| Compound | Space group | Functional | Result |
|---|---|---|---|
| C7H4N2O2Se | P21 | r2SCAN+rVV10 | 2p orbital population per C atom (occupied states) 2.7; band center ε_2p − E$_{VBM}$ of occupied C states -4.60 eV; 1s orbital population per H atom (occupied states) 0.7; band center ε_1s − E$_{VBM}$ of occupied H states -5.62 eV; 2p orbital population per O atom (occupied states) 4.3; band center ε_2p − E$_{VBM}$ of occupied O states -3.97 eV |
| Pb$_{2}$TlCsCl$_{6}$ | Amm2 | r2SCAN+rVV10 | 5p orbital population per Cs atom (occupied states) 6.0; band center ε_5p − E$_{VBM}$ of occupied Cs states -7.50 eV; 6s orbital population per Tl atom (occupied states) 2.0; band center ε_6s − E$_{VBM}$ of occupied Tl states -4.23 eV; 6p orbital population per Tl atom (occupied states) 0.6; 6s orbital population per Pb atom (occupied states) 2.0 |